First-principles data

Ta6MoCr [I4/mmm] by r2SCAN meta-GGA => average atomic basin volume of tantalum from Bader analysis 17.3 Å³, average atomic basin volume of molybdenum from Bader analysis 18.2 Å³, average atomic basin volume of chromium from Bader analysis 13.8 Å³
CsBiCl14 [P1] by r²SCAN+rVV10 => rigidity modulus 2.4 GPa, E 6.7 GPa, Poisson ratio (ν) 0.37, mass per unit volume 2.60 g/cc, modulus of hydrostatic compression 7.9 GPa, elastic anisotropy index Aᵁ 1.9
FrHgPuSe3 [Cmcm] by r²SCAN+rVV10 => μ0M 0.30 T
Ca2TiO4 [I4/mmm] by r2SCAN meta-GGA => ΔEf -3.4 eV per atom